First-principles data

We ran r2SCAN+rVV10 with HSE06 band edges on the P4₂/nmc zirconia(100)/Cmc2₁ Bi₂GeO₅(100) heterointerface and found that its valence offset (film less substrate) is -0.461 eV and its conduction offset (film less substrate) is 1.70 eV. When GaHg₂NaS₄ [Ama2] is calculated with optB88-vdW (remark: doubtful: it includes the strain energy of another functional's geometry), the energy relative to the I-42m order is 28.76 meV/atom. We ran r2SCAN+rVV10 and r2SCAN on Bi₂Ba₅O₂ [P4/mmm] and found that its electron Frohlich coupling is 1.10, its electron polaron binding is 25 meV, its electron polaron mass is 0.26 m_e, its hole Frohlich coupling is 1.13, its hole polaron binding is 25 meV and its hole polaron mass is 0.33 m_e. We ran DFT-r2SCAN on Pt₁₇RhLa₂₇ [P1] and found that its bulk modulus is 63 GPa.